Computed values

[r2SCAN with spin-orbit coupling] HfSeS (space group P3m1, #156): proportion of conduction band edge spin polarization along one axis, r2SCAN meta-GGA = 69 %, spin splitting at the bottom of the conduction band with the r2SCAN meta-GGA = 1 meV, r2SCAN spin splitting at the valence band maximum = 0.000 meV, split-off energy Δ0 at the VBM in r²SCAN = 0.386 eV, Rashba parameter at the conduction band minimum (r2SCAN) = 0.06 eV Å